- Cd2LaAuTe4 in P2/m: r²SCAN unit cell volume (8 atoms) 239.4 Å³
- SrLa12Sn2TcO24 in P-1: r²SCAN unit cell volume 690.0 Å³, number of atoms in the cell 40
- Rb₂I₂Br₃Cl in R3m: r²SCAN unit cell volume (hexagonal axes) 892.9 Å³, number of formula units Z 3
- Ti₄CoCuAl₄ in Amm2: SevenNet-l3i5 (machine-learned potential) unit cell volume 295.1 Å³, number of atoms in the cell 20, volume per atom 14.75 Å³
- Cr2Ti2CN3 in P4/mmm: r²SCAN unit cell volume (8 atoms) 74.40 Å³
- ordered CsCaP₀.₅As₀.₅ in P4mm: optPBE-vdW unit cell volume (6 atoms) 217.4 Å³, volume per atom 36.23 Å³
- SrAg₂S₂ in P3̄m1: WC unit cell volume (Z = 1) 107.9 Å³
- CoNiCu₂ in P3m1: MACE-MPA-0 (machine-learned potential) unit cell volume (Z = 1) 45.82 Å³